Computed values

Sr₃Ca₃Sn₁₀ (C2) | SevenNet-0 (machine-learned potential) | volume of the conventional unit cell 976.2 Å³ | number of formula units Z 2
CaCu2Ga (R-3m) | optB86b-vdW | conventional cell volume (hexagonal axes) 224.2 Å³ | number of formula units Z 3
Sc₄ZrN₄ (C2/m) | revTPSS | unit-cell volume (Z = 2) 233.1 Å³ | volume per atom 12.95 Å³
Pd₃PbBiS₂ (R3̄m) | r2SCAN | unit cell volume (hexagonal axes, Z = 3) 434.1 Å³